Computed values

Calculations on O6RhSbTi (space group #102) with r²SCAN+U, Reuss's bound at 300 K yield a Reuss bulk modulus at 300 K by r2SCAN+U of 219.5 GPa.
With r²SCAN with the coupling to phonons, we obtain for GeSc4Te3 (space group #13) a Sommerfeld coefficient γ in r2SCAN of 11.20 mJ/(mol K²).
Calculations on FeNi9Y2 (space group #65) with DFT-r2SCAN yield a bulk modulus of 160 GPa.
Calculations on spinel zinc thiochromite (space group #227) with r²SCAN, with HSE06's ε∞ (remark: the highest of several) yield a LO phonon at Γ of 395 cm⁻¹.
Calculations on Hf2N2O (space group #1) with DFT-r2SCAN yield an elastic constant (C45) of 8.8 GPa, an elastic constant (C46) of 0.7 GPa and an elastic constant (C56) of -0.5 GPa.
With r²SCAN+U, we obtain for MnO7P2V (space group #5) a shear modulus of 58.2 GPa, a Young's modulus of 152 GPa, a Poisson ratio of 0.31, a density of 3.72 g/cm³, a hydrostatic bulk modulus of 129 GPa and a universal anisotropy index of 1.2.
With DFT (LDA), we obtain for the (110) face of AuNb5Pd4 (space group #123) (5.9 Å film) a density of states within about 0.2 eV of the Fermi level of 0.812 states/eV per atom.
With DFT-HSE06, we obtain for the (C_i–Mg_Si) defect complex in 4H-carborundum (space group #186) (remark: Mg_Si–C_i(+2) can rearrange into a lower defect; Mg_Si–C_i can rearrange into a lower defect; shallow levels aren't counted) a highest stable charge of 2 e.
With DFT-r2SCAN, we obtain for Fe3Ir2Ni5 (space group #156) (+3% uniaxial strain along [0001]) a density of states within about 0.2 eV of the Fermi level of 1.050 states/eV per atom, a spin polarisation near the Fermi level of -50.25 % and a largest spin moment on one atom of 2.880 μB.
With DFT-r2SCAN, we obtain for GaSnY2 (space group #11) an elastic constant (C44) of 69.4 GPa, an elastic constant (C55) of 47.3 GPa, an elastic constant (C66) of 41.5 GPa, an elastic constant (C15) of -12.3 GPa, an elastic constant (C25) of 8.1 GPa and an elastic constant (C35) of 0.0 GPa.
Calculations on N_O in BiCu2LaO2Se2 (space group #99) with r²SCAN with HSE06 band edges yield a transition level above valence band (0/-1) of 0.01 eV and a transition level below conduction band (0/-1) of 1.00 eV.
Calculations on NaLi2TlCl6 (space group R3) with DFT-r2SCAN yield a distance to the next valence band of 0.00 eV.
Calculations on Mg3Pd20Si6 (space group #225) with DFT-r2SCAN yield a unscreened plasma energy of free electrons of 3.20 eV, a lowest plasmon of 16.91 eV, a plasmonic quality −ε1/ε2 at 633 nm of 0.58, a sunlight absorbed by an opaque piece of 37 %, a daylight through a 10 nm film of 34 % and a mean interband ε2 from 800 to 2500 nm of 46.
Calculations on Ti3NiAl2O (space group Fd-3m) with DFT-r2SCAN yield a magnetic moment of 0.00 μB per atom.
With r²SCAN+SOC, we obtain for ordered Mg0.4Cd0.6Se0.6Te0.4 (space group #160) (remark: doubtful: it includes the strain energy of another functional's geometry) a formation energy of -0.91 eV per atom.
With DFT-r2SCAN, we obtain for MgYZn11 (space group #12) a states at the Fermi level per eV per atom of its element (Y 4d) of 0.58 and a states at the Fermi level per eV per atom of its element (Zn 3d) of 0.005.